| crystal | method | remark | ΦBn [eV] | ΦBp [eV] |
|---|---|---|---|---|
| P-3m1 TiTe2(0001) on Fm-3m NaH(100) | r²SCAN+rVV10 with HSE06 band edges | this method failed a lab check: a barrier's change between two metals on one substrate | 4.38 | 0.513 |